Simulation summary

r2SCAN run on GaMoNi2 (space group P4/mmm) (remark: metallic, and in good metals electrons carry most of the heat) finished: electronic contribution to the thermal conductivity at room temperature (Wiedemann–Franz law) = 38 W/mK, K/G = 2.40, speed of longitudinal sound waves = 5.95 km s⁻¹, shear-wave speed cs = 3.08 km s⁻¹, average sound speed v_avg = 3.45 km s⁻¹, characteristic Debye temperature Θ = 444 K, lower limit of lattice thermal conductivity = 1.3 W/mK
r2SCAN run on Ru2LaP2 (space group I4/mmm) (remark: metallic, and in good metals electrons carry most of the heat) finished: electronic contribution to the thermal conductivity at room temperature (Wiedemann–Franz law) = 17 W/mK, K/G = 1.84, speed of longitudinal sound waves = 5.37 km s⁻¹, shear-wave speed cs = 3.02 km s⁻¹, average sound speed v_avg = 3.36 km s⁻¹, characteristic Debye temperature Θ = 383 K, lower limit of lattice thermal conductivity = 0.93 W/mK